Calculations on GeMn₂Pd [P4/mmm, #123] with MS-B86bl yield a mean atomic volume of 14.7 A^3/atom.
With HSE06, we obtain for AsCd₆Cs₃P₅Rb₃ [P31m, #157] (uniaxially strained by -2.25% along [1-100]) a mean atomic volume of 31.8 A^3/atom.